Computed values

Calculations on a V_Ag center in Ag2HgGeTe2S2 (space group C2, #5) (in the growth environment that most promotes this defect) with r2SCAN+rVV10 with HSE06 band edges yield an energy of formation for net charge 0 with the electron chemical potential at the VBM of 0.67 eV and an energy of formation for net charge -1 with the electron chemical potential at the VBM of 0.71 eV.